Computed values

We ran DFT (PBEsol) on CuMn₂IO₆ in R3 and found that its volume of the unit cell (hexagonal axes) is 334.0 Å³, its number of atoms in the cell is 30 and its volume per atom is 11.13 Å³.
We ran MACE-MPA-0 (machine-learned potential) on Sr₂TiRuO₆ in P4/mmm and found that its unit-cell volume is 124.5 Å³ and its number of atoms in the cell is 10.
When YPdCdGe₂ in I-4m2 is calculated with MACE-MPA-0 (machine-learned potential), the volume of the unit cell is 197.8 Å³ and the number of atoms in the cell is 10.
We ran DFT (PBEsol) on IrS₂ in P4₂/mnm and found that its cell volume (6 atoms) is 103.4 Å³.
We ran DFT (PBEsol) on SrSnSe2 in R-3m and found that its unit cell volume (hexagonal axes, 12 atoms) is 341.4 Å³.
When SrYScTe₄ in P2/m is calculated with r2SCAN meta-GGA, the unit cell volume is 252.8 Å³, the number of atoms in the cell is 7 and the volume per atom is 36.12 Å³.
When Nb4SiTe4 in Pbam is calculated with PBE+D3(BJ), the volume of the unit cell (36 atoms) is 874.5 Å³ and the volume per atom is 24.29 Å³.
When SrH2S2 in P-3m1 is calculated with rVV10, the volume of the conventional unit cell is 108.2 Å³ and the number of formula units Z is 1.